| compound | symmetry | functional | MLIP harmonic CV(298 K) [J/(mol K)] |
|---|---|---|---|
| LiCa7Mg15GaO24 | P3m1 | a learned potential, harmonic, at constant volume, without any electrons' part, on a structure that the potential relaxed and DFT didn't | 922 |
| BaTi2PdAs4 | P-1 | a learned potential, harmonic, at constant volume, without any electrons' part, on a structure that the potential relaxed and DFT didn't | 188.8 |